First-principles data

According to DFT-LDA, Cd3PbSe2Te2 (space group Amm2) has a volume of the conventional unit cell (Z = 2) of 490.6 Å³ and a volume per atom of 30.67 Å³.